Computed values

According to PBE with saddles, 2 nm of TiN with Σ5(210) boundaries lined with Cl has a log10 of the lifetime in hours of 19.8, a solution energy of copper of 1.90 eV and a migration barrier of copper of 1.44 eV.
According to PBE with saddles, 10 nm of TiN with Σ5(210) boundaries lined with Si and S has a log10 of the lifetime in hours of 9.81 and a migration barrier of copper of 1.21 eV.
According to PBE with saddles, 4 nm thick TiN with Sc-decorated Σ5(210) grain boundaries has a log10 of the lifetime in hours of 3.08, a solution energy of copper of 0.803 eV, a migration barrier of copper of 0.928 eV and a boundary energy of 1.66 J/m².
At the PBE with saddles level, a barrier layer of 2 nm TiN whose Σ5(210) grain boundaries are stuffed with scandium and sulfur shows a log10 of the lifetime in hours of 5.47, a solution energy of copper of 1.08 eV, a migration barrier of copper of 0.898 eV and a boundary energy of 0.131 J/m².